Computed values

Q: What does DFT (r2SCAN) give for Pd6V2Zn (Fmmm)?
A: The largest spin moment within a sphere is 1.47 μB.

Task: estimate the DFT (r2SCAN) result for MnPt3 (I4/mmm).
Answer: largest spin moment within a sphere 4.02 μB
In the lab, MnPt3 (phase not stated) shows an ordered moment of 3.6 μB (for Mn, 77 K, atomically ordered).

Task: estimate the DFT (r2SCAN) result for CoCuPtTi (Pmmm).
Answer: largest spin moment within a sphere 1.02 μB

Q: What does DFT (r2SCAN) give for Cr2MnSi6 (C222)?
A: The largest spin moment within a sphere is 1.29 μB.

Q: What does r2SCAN+U+rVV10 give for (NH4)2Mn(SO4)F3 (P21/c)?
A: The largest spin moment within a sphere is 3.24 μB, the mean spin splitting in the top 1 eV of filled states is 0.001 eV, the mean spin splitting in the bottom 1 eV of empty states is 0.002 eV and the best other order less best altermagnet is 0.0 meV per magnetic atom.

Task: estimate the r2SCAN+rVV10 result for NaUBr6 (C2/c).
Answer: largest spin moment within a sphere 1.20 μB

Q: What does DFT (r2SCAN) give for CoRu (Pmma)?
A: The largest spin moment within a sphere is 1.68 μB.

Task: estimate the DFT (r2SCAN) result for La2MgMnSe5 (Cmc21).
Answer: largest spin moment within a sphere 4.14 μB and best other order less best altermagnet -40 meV per magnetic atom

Q: What does DFT (r2SCAN) give for chromium gallium carbide (Cr2GaC) (P63/mmc)?
A: The largest spin moment within a sphere is 1.84 μB and the best other order less best altermagnet is -174 meV per magnetic atom.

Q: What does DFT (r2SCAN) give for Sc5Y4 (Fmmm)?
A: The largest spin moment within a sphere is 0.44 μB.